Q: What does r2SCAN give for HfTiInC in P63mc?
A: The average QTAIM atomic volume of Hf is 14.1 Å3, the average QTAIM atomic volume of Ti is 10.4 Å3, the average QTAIM atomic volume of In is 26.8 Å3 and the average QTAIM atomic volume of C is 14.0 Å3.

Q: What does r2SCAN give for hexagonal YIr3Si2 in P6/mmm, No. 191?
A: The average QTAIM atomic volume of Y is 14.7 Å3, the average QTAIM atomic volume of Ir is 20.9 Å3 and the average QTAIM atomic volume of Si is 9.6 Å3.